First-principles data

- Ba₂Pd₃PtSn₄ (No. 115): r2SCAN meta-GGA ρ_calc 8.57 g/cm³
- CrTiO₄(SO₄) (No. 1): r2SCAN+U ρ_calc 2.66 g/cm³, energy above the convex hull of competing phases 37 meV atom⁻¹
- Ni₇GeAs₂ (No. 62): r2SCAN meta-GGA ρ_calc 8.59 g/cm³, energy above the convex hull of competing phases 121 meV atom⁻¹, cohesion energy 4.35 eV per atom, DOS at the Fermi level 0.50 per eV per atom
- TiAu₄In (No. 47): r2SCAN meta-GGA ρ_calc 14.7 g/cm³
- amorphous Si65Mg35 oxynitride with 56% N: r2SCAN+rVV10 (remark: a learned potential made the glass) volumetric mass density 2.897 g/cm³, elastic modulus 169.504 GPa, mean cation coordination number 4.227, average bond length 1.851 Å, formation energy -1.916 eV per atom
- Ca3BN3 (P4/mmm): r2SCAN meta-GGA ρ_calc 2.82 g/cm³, energy above the convex hull of competing phases -53 meV atom⁻¹, cohesion energy 5.10 eV per atom
- LaNi₂BiSb (No. 129): r2SCAN meta-GGA ρ_calc 9.21 g/cm³
- Y2CoSnO6 (Pmc21): r2SCAN+U+rVV10 ρ_calc 5.67 g/cm³, energy above the convex hull of competing phases 67 meV atom⁻¹
- Cu₂InBS₄ (No. 121): r2SCAN meta-GGA ρ_calc 4.58 g/cm³, energy above the convex hull of competing phases 20 meV atom⁻¹, cohesion energy 4.05 eV per atom
- CsMn₂SbBr₂ (No. 35): r2SCAN meta-GGA ρ_calc 4.73 g/cm³, energy above the convex hull of competing phases 77 meV atom⁻¹, cohesion energy 3.08 eV per atom, DOS at the Fermi level 0.17 per eV per atom
- CaCdF₄ (No. 123), superlattice with 1/1 periodicity: r2SCAN meta-GGA ρ_calc 4.778 g/cm³, average nearest-neighbor distance ⟨d_NN⟩ 2.343 Å, unit-cell edge length a 3.829 Å, c lattice constant 5.416 Å, mean Ca–neighbor distance (8 nearest neighbors) 2.347 Å, mean Cd–neighbor distance (8 nearest neighbors) 2.342 Å
- silver(I) dichromate (No. 2): r2SCAN meta-GGA ρ_calc 4.91 g/cm³, energy above the convex hull of competing phases -19 meV atom⁻¹, cohesion energy 4.34 eV per atom [experiment: density = 4.77 g/cm³ (triclinic)]
- amorphous Si45Y39Ta16 oxynitride with 25% N: a learned potential volumetric mass density 4.726 g/cm³, number density of atoms 74.463 atoms/nm³, mean cation coordination number 5.242
- HfTi2AlN (Cmcm): r2SCAN meta-GGA ρ_calc 7.10 g/cm³, energy above the convex hull of competing phases -1 meV atom⁻¹, cohesion energy 5.90 eV per atom, DOS at the Fermi level 0.45 per eV per atom
- GdCo₂Ge₂ (No. 139): r2SCAN meta-GGA ρ_calc 8.88 g/cm³, energy above the convex hull of competing phases 11 meV atom⁻¹, cohesion energy 4.77 eV per atom, DOS at the Fermi level 0.49 per eV per atom
- CuIn₂GeO₆ (No. 73): r2SCAN meta-GGA ρ_calc 6.66 g/cm³, energy above the convex hull of competing phases 74 meV atom⁻¹, cohesion energy 4.52 eV per atom
- Ta₇Co (No. 200): r2SCAN meta-GGA ρ_calc 15.88 g/cm³, average nearest-neighbor distance ⟨d_NN⟩ 2.638 Å, unit-cell edge length a 5.176 Å, average distance from the Co site to its 12 nearest neighbors 2.885 Å
- CaAu₅Si₂ (No. 71): r2SCAN meta-GGA ρ_calc 11.8 g/cm³
- YRhWO₆ (No. 19): r2SCAN meta-GGA ρ_calc 7.45 g/cm³, energy above the convex hull of competing phases 69 meV atom⁻¹, cohesion energy 6.20 eV per atom
- GdCo5 (P6/mmm): r2SCAN meta-GGA ρ_calc 9.02 g/cm³, energy above the convex hull of competing phases 10 meV atom⁻¹, cohesion energy 4.67 eV per atom, DOS at the Fermi level 1.20 per eV per atom [experiment: density = 8.828 g/cm³ (CaCu5 type, X-ray density)]
- Pr4Th6H6Se15 (P-6): r2SCAN meta-GGA ρ_calc 7.57 g/cm³, energy above the convex hull of competing phases -14 meV atom⁻¹
- GaSn₂Bi (No. 122): DFT (PBEsol) ρ_calc 6.41 g/cm³, energy above the convex hull of competing phases 80 meV atom⁻¹, DOS at the Fermi level 0.13 per eV per atom
- Cs₂Se₃ (No. 36): r2SCAN+rVV10 ρ_calc 4.51 g/cm³, energy above the convex hull of competing phases -35 meV atom⁻¹, cohesion energy 2.95 eV per atom
- Zr₃Si (No. 82): r2SCAN meta-GGA ρ_calc 6.05 g/cm³, energy above the convex hull of competing phases 46 meV atom⁻¹, cohesion energy 6.01 eV per atom, DOS at the Fermi level 1.10 per eV per atom